TaVSe5 in I4mm
functional: PET-OMAD-S (machine-learned potential)
unit-cell volume: 502.2 Å³
number of formula units Z: 2

Ni3VO5 in Pca21
functional: r2SCAN+U
unit-cell volume (72 atoms): 716.4 Å³